DFT-PBEsol run on Zr4GaSi [I422] finished: bulk modulus = 124 GPa
DFT-r2SCAN run on Cs2HfF4Br2 [C2/m], +3% biaxial strain in the (001) plane, other dimensions held finished: energy relative to the unstrained cell = 3.770 meV/atom, mean in-plane stress, positive in tension = 0.895 GPa